r²SCAN run on tetragonal Ba4Mg3Al in P4/mmm finished: ΔE_f = -0.06 eV atom⁻¹